Simulation summary

When Zr5Pb3O in P6_3/mcm, #193 is calculated with r2SCAN meta-GGA, the conventional cell volume (Z = 2) is 369.2 Å³ and the volume per atom is 20.51 Å³.
When NaTl-type LiCd in Fd-3m is calculated with PBE+D3(BJ), the conventional cell volume is 285.4 Å³ and the number of atoms in the cell is 16.
When Nb3Ni2 in I4/mmm, #139 is calculated with r²SCAN+rVV10, the conventional cell volume is 149.7 Å³ and the number of atoms in the cell is 10.
We ran r2SCAN meta-GGA on hexagonal Mn5Si3 in P6_3/mcm, #193 and found that its conventional cell volume is 202.2 Å³, its number of formula units Z is 2 and its volume per atom is 12.64 Å³.
We ran r2SCAN meta-GGA on V2P in Pnma, #62 and found that its conventional cell volume (Z = 4) is 150.5 Å³.
When MgPdZn in P4/nmm is calculated with DFT (PBEsol), the conventional cell volume (Z = 2) is 98.16 Å³.
When Ta3Re in Immm, #71 is calculated with r2SCAN meta-GGA, the conventional cell volume is 136.2 Å³ and the number of formula units Z is 2.
We ran DFT-LDA on InGa2As3 in Cm and found that its conventional cell volume is 582.2 Å³ and its number of formula units Z is 4.
When Co2Si in P63/mmc is calculated with r2SCAN meta-GGA, the conventional cell volume is 61.99 Å³ and the number of atoms in the cell is 6.
We ran r2SCAN meta-GGA on Zr4Ti2Ge3 in Amm2, #38 and found that its conventional cell volume (18 atoms) is 346.9 Å³.
When Ta2WMo3C3N3 in P31m, #157 is calculated with DFT (PBEsol), the conventional cell volume is 122.0 Å³ and the number of formula units Z is 1.
When ZrRuCuZn in Pmmm, #47 is calculated with r2SCAN meta-GGA, the conventional cell volume is 60.19 Å³ and the number of formula units Z is 1.
When La3B2C2As2 in C2/m is calculated with AM05, the conventional cell volume (Z = 2) is 365.5 Å³.
When Mn2Ge3O8 in C2/m, #12 is calculated with r2SCAN meta-GGA, the conventional cell volume is 277.7 Å³ and the number of atoms in the cell is 26.
We ran r2SCAN meta-GGA on CoPt3 in Cmmm, #65 and found that its conventional cell volume is 116.4 Å³ and its number of formula units Z is 2.
When CrMn2Fe4 in P1, #1 is calculated with r2SCAN meta-GGA, the conventional cell volume (14 atoms) is 174.0 Å³.
We ran PET-OMAD-S (machine-learned potential) on Ga5BN4P2 in P3m1, #156 and found that its conventional cell volume (Z = 1) is 152.4 Å³.
We ran DFT-LDA on MgTiN2 in I-42d, #122 and found that its conventional cell volume is 193.7 Å³, its number of formula units Z is 4 and its volume per atom is 12.11 Å³.
We ran r²SCAN+rVV10 on As4S3Te3 in C2/m, #12 and found that its conventional cell volume is 498.9 Å³ and its number of formula units Z is 2.
We ran DFT (PBEsol) on SrMg2Al2 in I4/mmm and found that its conventional cell volume (Z = 2) is 248.3 Å³ and its volume per atom is 24.83 Å³.
When RuGe20Te2 in P-3m1 is calculated with r²SCANh, the conventional cell volume is 530.8 Å³ and the number of formula units Z is 1.
When Ta6FeP2 in P-62m, #189 is calculated with AM05, the conventional cell volume (9 atoms) is 137.6 Å³ and the volume per atom is 15.29 Å³.
We ran DFT-LDA on Na6Al2As3P in Cm, #8 and found that its conventional cell volume is 537.5 Å³ and its number of atoms in the cell is 24.
When CaTiCu2Ge in I-4m2, #119 is calculated with PET-OMat-S (machine-learned potential), the conventional cell volume (10 atoms) is 178.4 Å³.